Calculated properties

BEEF-vdW, on RPBE's structures predicts that the (013) surface of Nd2Au5Zn5 (Pmmm) has an OH adsorption energy (BEEF-vdW) of -2.04 eV, a Cl adsorption energy (BEEF-vdW) of -2.62 eV and a BEEF-vdW adsorption energy of Cl relative to that of OH of -0.59 eV.